Compound; Space group; System; Theory; Result
half-Heusler TiPtGe; F4̄3m, No. 216; -; r²SCAN; "√⟨u²⟩ per Cartesian component for Ti at 298 K 0.064 Å; √⟨u²⟩ per Cartesian component for Pt at 298 K 0.063 Å; √⟨u²⟩ per Cartesian component for Ge at 298 K 0.068 Å"
orthorhombic Sc₃TiN₄ (scandium titanium nitride); Cmmm, No. 65; -; r²SCAN; "G 183 GPa; elastic modulus (E) 436 GPa"
tetragonal K₂BaBiH (potassium barium bismuth hydride); P4/mmm, No. 123; -; r²SCAN+rVV10 shifted to the HSE06 gap; "n(0) 2.74; ε_∞ 7.52; optical constant n at 589 nm 3.17; double refraction at long wavelengths 0.401; double refraction for 589 nm light 0.382; photon energy at which the direct absorption coefficient reaches 1 μm⁻¹ 1.16 eV"
cubic Y2O3; Ia-3; Ca on Y's site next to a vacancy of Y; PBE0; binding energy (energy cost of separating the pair) for Ca_{Y}[-] + V_{Y}[2-] -> (Ca_{Y}–V_{Y})[3-] -0.27 eV